orthorhombic Fe₂Pd₆Cu (#69)
functional: PBEsol
net magnetic moment: 8.25 μB/formula unit

alpha-Bi₂O₃
functional: r2SCAN
magnetic moment: 0.00 μB per formula unit

Eu2ZnGe2OS6 (P-421m)
functional: r2SCAN+rVV10
net magnetic moment: 14.00 μB/formula unit

CuCoNbO4 (P4122)
functional: r2SCAN
remark: another spin order may be lower
magnetic moment: 1.50 μB per formula unit

orthorhombic ZnNi₅ (#65)
functional: HSE06
total spin moment: 3.42 μB per formula unit

Hf2ON2 (P-3m1)
functional: PBE
total magnetic moment: 0.00 μB/formula unit

cubic Rb₂PbBr₆ (#225)
functional: PBE
magnetic moment: 0.00 μB/formula unit

K4Mg3NiF12 (Im-3m)
functional: r2SCAN0
remark: another spin order may be lower
total magnetic moment per formula unit: 2.0 μB

orthorhombic Mo₂BeB (#38)
functional: r2SCAN
magnetic moment per formula unit: 0.00 μB

ZnSiS3 (C2221)
functional: r2SCAN+rVV10
total spin moment per formula unit: 0.00 μB

rhombohedral Hf₄Te₉ (#166)
functional: r2SCAN+rVV10
magnetic moment: 0.00 μB/formula unit

tetragonal FePtPdNi₅ (#123)
functional: PBEsol
remark: another spin order may be lower
magnetic moment per formula unit: 6.49 μB

monoclinic MoPO₄F (#15)
functional: PBEsol
remark: another spin order may be lower
total moment μ_tot: 2.00 μB per formula unit

L12 UAl₃
functional: RPBE
remark: in its own antiferromagnetic order
total magnetic moment per formula unit: 0.00 μB

tetragonal TiTa₂Cr₆ (#141)
functional: r2SCAN
total spin moment: 0.00 μB/formula unit

gamma′-Ni3Al (Pm-3m)
functional: r2SCAN
total spin moment per formula unit: 0.90 μB

Mn3Bi4O6F6 (I-43m)
functional: PBE+U
remark: another spin order may be lower
total magnetic moment: 5.00 μB/formula unit

monoclinic PtPdCo₂ (#12)
functional: PBEsol
remark: another spin order may be lower
magnetic moment: 4.32 μB/formula unit

tetragonal K₂AgPS₄ (#82)
functional: r2SCAN
total spin moment: 0.00 μB per formula unit

monoclinic K₂Nb₃Cl₉ (#12)
functional: r2SCAN+rVV10
total moment μ_tot: 0.00 μB per formula unit

orthorhombic RuOF₃ (#19)
functional: r2SCAN
total magnetic moment: 0.00 μB/formula unit

cubic Mo₃Co₃B (#227)
functional: PBE
remark: another spin order may be lower
total spin moment per formula unit: 2.60 μB

BaGeSi (P3m1)
functional: r2SCAN
total spin moment: 0.00 μB/formula unit

tetragonal TiCr₂Pd₉ (#123)
functional: optPBE-vdW
remark: another spin order may be lower
net moment per formula unit: 5.82 μB

monoclinic MoRhGeAs (#11)
functional: r2SCAN
magnetic moment per formula unit: 0.00 μB

monoclinic Ni₇Si₂P₁₀ (#12)
functional: PBE
magnetic moment per formula unit: 0.00 μB

hexagonal YFeCuNi₃ (#187)
functional: PBEsol
remark: another spin order may be lower
magnetic moment: 3.24 μB per formula unit

cubic CaPbCrNbO₆ (#216)
functional: PBEsol
remark: another spin order may be lower
total magnetic moment per formula unit: 3.0 μB

rhombohedral CoPd₃ (#166)
functional: PBEsol
net magnetic moment: 2.90 μB per formula unit

TbB2C (Pbam)
functional: PBE
remark: 4f moments left out
total spin moment per formula unit: 0.00 μB

orthorhombic AgSbS (#62)
functional: HSE06
net moment: 0.00 μB/formula unit

orthorhombic ZrNiIr (#74)
functional: r2SCAN
magnetic moment per formula unit: 0.00 μB